Calculated properties

At the DFT (LDA) level, NaInS2 [No. 122] (remark: doubtful: it includes the strain energy of another functional's geometry) shows a formation energy per atom of -0.92 eV atom⁻¹. According to DFT (LDA), AgLiSn2Br6 [No. 146] (remark: doubtful: it includes the strain energy of another functional's geometry) has a formation energy per atom of -1.03 eV atom⁻¹. At the DFT-r2SCAN level, rubidium silicate [No. 64] shows a formation energy per atom of -2.48 eV atom⁻¹. Experimentally, Rb2SiO3 (phase not stated) has a formation enthalpy of -352.8 kcal/mol, or -2.55 eV/atom (single crystal, 298 K). At the r2SCAN+rVV10 level, Sn2(PO4)F [P-1] shows a formation energy per atom of -2.10 eV atom⁻¹.